First-principles data

Sc2Rb3Cl9 (space group R-3c, rhombohedral) | r2SCAN+rVV10 and r2SCAN | Fröhlich α (electrons) 18.7 | Fröhlich polaron coupling constant for holes 6.88 | average LO phonon energy 22 meV
Mn3Sr2Sb2O2 (space group I4/mmm, tetragonal), (100)-layered antiferromagnetic order | HSE06 | net magnetization 0.00 μB per atom
InSnCu2 (space group P-6m2) | PET-OMat-S (machine-learned potential) | energy per atom referenced to the P-3m1-ordered phase with 50% unlike pairs -7.982 meV/atom
Sn2Pt3Mg2 (space group R3m, rhombohedral) | r2SCAN | reflectivity (450 nm) 39 % | reflectivity (550 nm) 54 % | reflectivity (633 nm) 61 % | reflectivity (650 nm) 62 %
CBr2Se4 (space group Pna21, orthorhombic) | HSE06 | calculated minimum vertical band gap 2.353 eV | hole eff. mass (directional harmonic avg.) 2.809 m0
WC-ended W2C(110) covered by Cu3Au(111) | r2SCAN+rVV10 | work of separation 3.35 J/m2 | adhesion work (no more than twice the surface energy of the metal) 3.26 J/m2 | wetting angle 0 deg | equilibrium interfacial distance d_0 1.49 Å
Ag2Y2Te (space group P-6m2, hexagonal), using the Y2Cu2Te cell parameters | HSEsol | lowest zone-center optical phonon frequency (negative if imaginary) -86.86 cm⁻¹
ZnLiKP2O7 (space group Pmc21, orthorhombic) | r2SCAN | hole effective mass along [001] 3.4 m0 | m_h* along b 6.0 m0 | hole effective mass along the a axis 28 m0
TbPdSn (space group Pnma) | r2SCAN (remark: metallic, and in good metals electrons carry most of the heat) | carrier thermal conductivity at 300 K according to the Wiedemann–Franz law 18 W m-1 K-1 | K/μ 2.46 | compressional wave velocity 4.02 km/s | S-wave velocity V_S 2.06 km/s | average sound velocity 2.31 km/s | Debye temperature (Θ_D) 245 K | amorphous limit of the lattice thermal conductivity 0.58 W m-1 K-1
ZnSrAsF (space group P4/nmm, tetragonal), free carriers (electrons) | HSE06 with spin–orbit coupling | thermoelectric power at 600 K and a carrier density of 1e+18 cm⁻³ -464 μV K⁻¹ | thermoelectric power at 600 K and a carrier density of 1e+19 cm⁻³ -271 μV K⁻¹ | thermoelectric power at 600 K and a carrier density of 1e+20 cm⁻³ -103 μV K⁻¹
Zn5CdO6 (space group P31m, trigonal) | PBEsol (remark: without LO-TO splitting) | highest phonon wavenumber at q = 0 (without LO–TO splitting) 547 cm⁻¹
Mo4NbZr (space group P-3m1, trigonal), using the WNbMo4 cell parameters | optB86b-vdW | DOS within ~0.2 eV of E_F 0.627 states/eV per atom
BaSnP (space group P4/nmm) | r2SCAN+rVV10 (remark: metallic, and in good metals electrons carry most of the heat) | K/μ 2.48 | compressional wave velocity 3.54 km/s | S-wave velocity V_S 1.81 km/s | average sound velocity 2.03 km/s | Debye temperature (Θ_D) 190 K | amorphous limit of the lattice thermal conductivity 0.39 W m-1 K-1
In2O5P(0 0 1) slab (space group P-1, triclinic), outermost layer O, subsurface In, from the bulk band edges | r2SCAN | surface ionisation energy 6.46 eV
V13BaO18 (space group P1, triclinic), neutral oxygen-site vacancy, 1a site (0.41, 0.46, 0.78), O-rich conditions | r2SCAN+U | variation of the total magnetic moment 0.0 Bohr magnetons
K2SbB3O8 (space group P21/c) | r2SCAN | band gap E_g neglecting spin-orbit coupling (r2SCAN) 4.60 eV
RuMnYP2 (space group I-4m2, tetragonal) | r2SCAN | rigidity modulus 79.0 GPa | Young's modulus 200 GPa | Poisson ratio (ν) 0.26 | volumetric mass density 6.62 g/cm^3 | bulk modulus B 139 GPa | universal anisotropy index A^U 0.17
Pd12GeBi3 (space group P4/mmm, tetragonal) | r2SCAN | V/N 16.6 Å³/atom
Am6NpO12 (space group R-3, rhombohedral) | HSE06 | calculated direct band gap 1.38 eV
Rb2BaCd2S4 (space group C2/m), on the lattice of Cs2BaCd2S4 | PBEsol | electron band mass 0.27 m0
KSi2P3 (space group C2/c, monoclinic), arsenic substitutional on silicon, frac. coords [0.22, 0.44, 0.63], Wyckoff symbol 8f | HSE06 | ε(+/0) − E_v 1.47 eV | E_c − ε(+/0) 0.21 eV
Y3Ni2Cu9 (space group Immm) | r2SCAN | ratio of absorption cross-section to particle volume for a small sphere suspended in water at wavelengths of 400 to 700 nm 19 μm²/μm³ | ratio of absorption cross-section to particle volume for a small sphere suspended in water at wavelengths of 700 to 1350 nm 4.9 μm²/μm³
Ir2SbAsTe2 (space group Pm) | PBEsol | V/N 21.6 Å³/atom
AlIn2Sb3 (space group I-4m2, tetragonal) | r2SCAN with spin–orbit coupling (remark: The undoped crystal's own electrons and holes change the coefficient by 10 μV/K or more up to 10¹⁹ per cm³ at 900 K, and the second set's often at heavier doping and lower temperature too. Those values hang on the gap, and on giving electrons and holes the same relaxation time. r2SCAN usually makes a gap too narrow. HSE06 gives these bands a gap of 0.70 eV) | Seebeck tensor component S_aa at 300 K without doping -604 μV K⁻¹ | Seebeck tensor component S_aa at 600 K without doping -331 μV K⁻¹ | Seebeck tensor component S_aa at 900 K without doping -254 μV K⁻¹ | Seebeck tensor component S_cc at 600 K without doping -303 μV K⁻¹ | Seebeck tensor component S_cc at 900 K without doping -215 μV K⁻¹